DFT results

- TiP2O6F2 (P-3m1): r²SCAN + SOC r2SCAN gap with the coupling 2.80 eV
- K2HfWO6 (Fm-3m): r²SCAN + SOC r2SCAN gap with the coupling 2.33 eV
- RbNa2AgBr4 (Cmcm): r²SCAN + SOC r2SCAN gap with the coupling 3.39 eV
- BaSeO3 (P21/c): r²SCAN + SOC r2SCAN gap with the coupling 4.63 eV
- Rb2AcNpO6 (Fm-3m): r²SCAN + SOC r2SCAN gap with the coupling 0.79 eV
- Na5InCl8 (Cmmm): r²SCAN + SOC r2SCAN gap with the coupling 4.36 eV
- NaCdAuTe2 (Pccm): r²SCAN + SOC r2SCAN gap with the coupling 1.21 eV
- C17H18Br2N2O (C2/c): r²SCAN + SOC r2SCAN gap with the coupling 2.18 eV
- K2B2Se7 (C2/c): r²SCAN + SOC r2SCAN gap with the coupling 2.02 eV
- C8H5N4NaO4 (P-1): r²SCAN + SOC r2SCAN gap with the coupling 1.79 eV
- Na2BaPtH8 (P-3m1): r²SCAN + SOC r2SCAN gap with the coupling 1.55 eV
- TlAg5F6 (C2/m): r²SCAN + SOC r2SCAN gap with the coupling 1.43 eV
- sanbornite (BaSi2O5): r²SCAN + SOC r2SCAN gap with the coupling 5.53 eV
- K2Hf(PO4)2 (P-3): r²SCAN + SOC r2SCAN gap with the coupling 5.75 eV
- C18H12Br2N2Pd (P-1): r²SCAN + SOC r2SCAN gap with the coupling 1.74 eV
- ThTaN3 (Pm-3m): r²SCAN + SOC r2SCAN gap with the coupling 0.13 eV